{"formula": "B1 InP", "xc": "LDA", "unit cell volume (8 atoms) [Å³]": 158.5}
{"formula": "Rh₂Eu₃B₂N₃", "sg": "I4/mmm", "xc": "r2SCAN", "unit cell volume [Å³]": 281.6, "number of formula units Z": 2}
{"formula": "ordered Cs₀.₅K₀.₅Li₂As₀.₅P₀.₅", "sg": "Pmm2", "xc": "r2SCAN", "unit cell volume (8 atoms) [Å³]": 196.4}
{"formula": "Ga₃AsSb₂", "sg": "Imm2", "xc": "PET-MAD-S 1.6 (machine-learned potential)", "unit cell volume (Z = 2) [Å³]": 320.9, "volume per atom [Å³]": 26.75}
{"formula": "AlScY₂N₄", "sg": "Cm", "xc": "MACE-MPA-0 (machine-learned potential)", "unit cell volume [Å³]": 204.3, "number of formula units Z": 2, "volume per atom [Å³]": 12.77}
{"formula": "Li2ZrN2", "sg": "P-3m1", "xc": "r2SCAN", "unit cell volume [Å³]": 50.65, "number of formula units Z": 1}
{"formula": "NiFe", "sg": "R-3m", "xc": "r2SCAN", "unit cell volume (hexagonal axes) [Å³]": 67.13, "number of atoms in the cell": 6}
{"formula": "CsCl-type PdLu", "xc": "PET-OMAD-S (machine-learned potential)", "unit cell volume [Å³]": 39.14, "number of atoms in the cell": 2, "volume per atom [Å³]": 19.57}